{"compound": "CdHg3S2TeSe", "space_group": "Amm2", "method": "DFT (PBEsol)", "cell volume V (16 atoms) [Å³]": 454.2, "volume per atom [Å³]": 28.39}